Calculated properties

## NbWS2Te2 (Cm), sheet, 1 layer
r2SCAN+D3(BJ) results
energy of cleavage: 0.46 J/m^2